DFT results

Within r2SCAN+rVV10, C20H11N3 (P-1) is found to have a mean Bader charge (C) of 0.14 e, a mean Bader charge (H) of 0.10 e and a mean Bader charge (N) of -1.30 e.

UN (uranium nitride) (R$\bar{3}$m, no. 166) was studied in DFT-r2SCAN, where its mean Bader charge (U) equals 1.75 e and its mean Bader charge (N) equals -1.75 e.

Within DFT-r2SCAN, Hf2AlGe3 (Amm2) is found to have a mean Bader charge (Hf) of 1.37 e, a mean Bader charge (Al) of 0.75 e and a mean Bader charge (Ge) of -1.16 e.

Within DFT-r2SCAN, devitrite (Ca$_{3}$Na$_{2}$Si$_{6}$O$_{16}$) is found to have a mean Bader charge (Na) of 0.90 e, a mean Bader charge (Ca) of 1.64 e, a mean Bader charge (Si) of 3.33 e and a mean Bader charge (O) of -1.67 e.

Yb$_{4}$Ra$_{3}$O$_{9}$ (R32, no. 155) was studied in DFT-r2SCAN, where its mean Bader charge (Ra) equals 1.56 e, its mean Bader charge (Yb) equals 2.08 e and its mean Bader charge (O) equals -1.45 e.

Within DFT-r2SCAN, Au$_{2}$AgMgSr (I$\bar{4}$m2, no. 119) is found to have a mean Bader charge (Sr) of 1.44 e, a mean Bader charge (Mg) of 1.53 e, a mean Bader charge (Ag) of -0.44 e and a mean Bader charge (Au) of -1.26 e.

Within DFT-r2SCAN, Ag$_{4}$Mg (C2/m, no. 12) is found to have a mean Bader charge (Mg) of 1.54 e and a mean Bader charge (Ag) of -0.39 e.

Within r2SCAN+rVV10, RbYTe2 (P63/mmc) is found to have a mean Bader charge (Rb) of 0.78 e, a mean Bader charge (Y) of 1.89 e and a mean Bader charge (Te) of -1.33 e.